{"formula": "Mg2Ag5Au", "sg": "Pbam", "xc": "r2SCAN meta-GGA", "colour CIELAB (L*)": 90, "colour CIELAB (a*)": 9, "colour CIELAB (b*)": 6, "colour CIELAB (C*)": 11}
{"formula": "Sr₃Bi₂O", "sg": "#63", "xc": "r2SCAN+rVV10", "permittivity at 633 nm (ε1)": 3.0, "permittivity at 633 nm (ε2)": 1.6}
{"formula": "(OF₂)(SF₆)", "sg": "#9", "xc": "HSE06 hybrid DFT", "calculated least direct gap [eV]": 6.37}
{"formula": "CdZnSnO₄", "sg": "#74", "xc": "r2SCAN meta-GGA", "lowest optical phonon at the zone centre (negative if imaginary) [cm⁻¹]": 55.32, "mean lattice thermal conductivity at 300 K [W/(m K)]": 8.152, "mean lattice thermal conductivity at 300 K with a single isotope of each element [W/(m K)]": 8.309}
{"formula": "YbPdH₃", "sg": "#221", "xc": "PBEsol + spin-orbit coupling", "highest phonon energy [meV]": 180}
{"formula": "MoPd₆Pt", "sg": "#38", "xc": "r2SCAN meta-GGA", "site moments (Mo) [μB]": 0.26}
{"formula": "Y₁₂Ni₆Ag", "sg": "#204", "xc": "r2SCAN meta-GGA", "electrons outside the atoms per formula unit": 1.32}
{"formula": "SrMgSn₃", "sg": "#119", "xc": "r2SCAN meta-GGA", "volume [Å³ per atom]": 29.8}
{"formula": "Rh₂CoNi", "sg": "#12", "xc": "SevenNet-l3i5 (machine-learned potential)", "remark": "without LO-TO splitting", "highest zone-center phonon [cm⁻¹]": 292}
{"formula": "ScTiGa₂", "sg": "#123", "xc": "r2SCAN meta-GGA", "electrons per atom (filled shells, Sc 3d)": 2.0, "band centre from the Fermi level (filled shells, Sc 3d) [eV]": -1.90, "electrons per atom (filled shells, Ti 3d)": 2.9, "band centre from the Fermi level (filled shells, Ti 3d) [eV]": -1.52, "electrons per atom (filled shells, Ga 4s)": 1.1, "band centre from the Fermi level (filled shells, Ga 4s) [eV]": -6.67}
{"formula": "Cr₄ZnGaC₂", "sg": "#187", "xc": "r2SCAN meta-GGA", "Curie Weiss temperature [K]": -564}
{"formula": "Sc₆Si₂SbSe₃", "sg": "#12", "xc": "r2SCAN meta-GGA", "calculated band gap with spin-orbit coupling [eV]": 0.00}